| formula | symmetry | theory | result |
|---|---|---|---|
| Cd4Te3Se | R3m | DFT-PBE | unit cell volume (hexagonal axes) 674.3 Å³; number of formula units Z 3 |
| ZrO2 | Pca21 | rigid-ion Morse (force field) | volume of the unit cell 136.9 Å³; number of formula units Z 4 |
| HfCu | Pm-3m | PET-MAD-S 1.6 (machine-learned potential) | unit cell volume (Z = 1) 33.38 Å³ |
| GaAlO3 | P21/m | MACE-MPA-0+D3(BJ) (machine-learned potential) | unit cell volume (Z = 2) 108.4 Å³ |
| AuKCl₂ | C2/m | DFT-PBEsol | cell volume V (8 atoms) 300.9 Å³ |
| CdSc₂O | R3̄m | DFT-r2SCAN | conventional cell volume (hexagonal axes) 199.3 Å³; number of formula units Z 3; volume per atom 16.61 Å³ |
| NaAsS₂ | P2₁/c | DFT-r2SCAN | unit cell volume (Z = 4) 378.4 Å³; volume per atom 23.65 Å³ |
| Ce2Co3Be | R-3m | DFT-PBE | volume of the conventional unit cell (hexagonal axes, Z = 3) 261.5 Å³ |
| Ba3Co2O6(O2) | P2/m | r2SCAN+U | unit cell volume (13 atoms) 187.7 Å³ |
| Ga₃CaSi | I4mm | DFT-r2SCAN | cell volume (10 atoms) 197.0 Å³; volume per atom 19.70 Å³ |
| W₂CdMgO₈ | P2 | DFT-r2SCAN | conventional cell volume (12 atoms) 142.0 Å³ |
| WPO5 | P212121 | r2SCAN+U | volume of the unit cell (Z = 8) 849.5 Å³; volume per atom 15.17 Å³ |